Computed values

With GFN1-xTB (tight binding), we obtain for chalcopyrite In0.5Ga0.5P (+3% biaxial strain in the (001) plane) a volume of 24.7 Å³/atom.

With r²SCAN, we obtain for boron disulfide [#8] a net magnetic moment of 0.00 μB/atom.

With PBEsol, we obtain for GaCaLi [#62] a formation energy of -0.29 eV/atom.

Calculations on β-LiPb [Pm-3m] with PET-OMAD-S (machine-learned potential) yield a formation energy of -0.30 eV/atom. Experiment gives it a formation enthalpy of -61.2 kJ/mol (β-brass type, 298 K).

Calculations on IrLuGe [#62] with PBEsol yield a density of 13.95 g/cm³ and a states at Fermi level of 0.30 per eV per atom.

With r²SCAN, we obtain for thorium nitride bromide [#129] an electronic permittivity by r2SCAN of 5.71.

Calculations on AlRuReW [#216] with r²SCAN yield a formation energy of -0.33 eV/atom.

Calculations on TlCdF3 [Amm2] with r²SCAN yield a density of 7.21 g/cm³, an energy above competing phases of 6 meV/atom and a cohesive energy of 3.41 eV/atom. As measured, TlCdF3 (perovskite (cubic), Pm-3m) has a density of 7.309 g/cm³ (298 K, X-ray).

With r²SCAN, we obtain for Na5CN2 [#166] a ratio of the second-greatest to the greatest of the three principal plasma energies of 1.

Calculations on Zn2Mg3Li2P4 [#111] with r2SCANh yield a net magnetic moment of 0.00 μB/atom.

Calculations on KB5C [Pmc21] with r²SCAN yield a net magnetic moment of 0.00 μB/atom.

Calculations on BaGeN2 [#122] with r²SCAN yield a net magnetic moment of 0.00 μB/atom.

With r²SCAN, we obtain for BeW2B2 [#65] a net magnetic moment of 0.00 μB/atom.

With r2SCAN+U+V, we obtain for FeKCs2F6 double perovskite (element: Fe) a mean U by linear response in r2SCAN of 4.05 eV and a mean V to the ligands by linear response in r2SCAN of 1.86 eV.

With r²SCAN, we obtain for Re4LaGe2 [#136] a formation energy of -0.18 eV/atom.

With r²SCAN, we obtain for Bi2PdCs2 [#63] a net magnetic moment of 0.00 μB/atom.